We ran r2SCAN+rVV10 on Rb4AgAuBi2 (C2/m) and found that its conduction-band effective mass at 9° from [101] is 0.20 m0, its conduction-band effective mass at 20° from [10−1] is 0.26 m0 and its b-axis electron effective mass is 0.29 m0.